When CaN2 (I4/mmm) is calculated with HSE06 hybrid DFT, the conduction-band effective mass along the lightest axis is 0.18 mₑ, the electron effective mass along the heaviest direction is 1.2 mₑ, the electron DOS effective mass is 1.0 mₑ, the N_C (300 K) is 2.5e+19 cm^-3, the effective mass (holes) is 1.1 mₑ and the smallest eigenvalue of the hole effective mass tensor is 1.0 mₑ.